DFT results

Q: What does r2SCAN+rVV10 give for Al1 Bi2 Y6 in P$\bar{6}$2m?
A: The energy above the hull (EAH) is 0.0 meV atom⁻¹, the cohesive energy is 4.54 eV/atom, the density of states at the Fermi level is 0.70 per eV per atom, the unenhanced Sommerfeld coefficient γ is 14.76 mJ/(mol K²), the density is 6.21 g/cm³ and the ΔE$_f$ with SOC is -0.648 eV/atom.

Task: estimate the PBEsol+DMFT result for C4 Si1 Ta2 V1 in P3m1.
Answer: electronic specific heat coefficient 11.800 mJ/(mol K²)

Q: What does r2SCAN+U give for CuCoV4O12 in P1?
A: The C$_V$ at 50 K is 59 J/(mol K), the C$_V$ at 100 K is 151 J/(mol K), the C$_V$ at 200 K is 266 J/(mol K), the C$_V$ at 298 K is 328 J/(mol K), the C$_V$ at 600 K is 405 J/(mol K) and the C$_V$ at 1000 K is 432 J/(mol K).

Task: estimate the r²SCAN result for C4 Ta1 Ti4 in I4/m.
Answer: energy above the hull (EAH) 55 meV atom⁻¹, cohesive energy 7.25 eV/atom, density of states at the Fermi level 0.43 per eV per atom, unenhanced Sommerfeld coefficient γ 9.00 mJ/(mol K²), density 6.78 g/cm³ and ΔE$_f$ with SOC -0.895 eV/atom